hexagonal Fe3GaSi2 (P6/mmm) / DFT (r2SCAN) / maximum local magnetic moment: 2.02 Bohr magnetons / μ_0M_s: 0.00 T / spin polarization ratio at the Fermi energy (absolute value): 0.00 % / energy of the lowest non-ferromagnetic order relative to the ferromagnetic state: -45 meV per magnetic atom
monoclinic BiAs7S12 (Pm) / HSE06+D3(BJ) / electron effective mass m*: 0.36 m_e
K2HfSi3O9 (P63/m) / DFT (r2SCAN) / volume: 14.1 Å³/atom
Bi2TeO6 (Cmce) / DFT (r2SCAN) / bismuth 6s occupation number per atom: 1.8 / VBM-referenced center of mass of the occupied Bi 6s partial DOS: -7.88 eV / bismuth 6p occupation number per atom: 1.3 / VBM-referenced center of mass of the occupied Bi 6p partial DOS: -3.42 eV / tellurium 5s occupation number per atom: 0.7 / VBM-referenced center of mass of the occupied Te 5s partial DOS: -9.91 eV
hexagonal Zn15Ga (P-6m2) / DFT (r2SCAN) / 3d-projected local density of states at the Fermi level per eV per zinc atom: 0.005 / 4s-projected local density of states at the Fermi level per eV per gallium atom: 0.13 / 4p-projected local density of states at the Fermi level per eV per gallium atom: 0.30
tetragonal WIr2Ga (P4/mmm) / PET-OMat-S (machine-learned potential) / incompressibility: 254 GPa
Hf2ZrTiTe8, neutral Te-site vacancy (V_{Te}) (next to 2 Hf and 1 Ti) in a sheet, 36-atom cell, μi = μi(pure element) / hybrid DFT (HSE06) (remark: doubtful: it includes the strain energy of another functional's geometry) / defect formation enthalpy ΔHf: 2.43 eV
rhombohedral ZrTaC2 (R-3m), 1:1 superlattice / DFT (r2SCAN) / θD^el: 647.7 K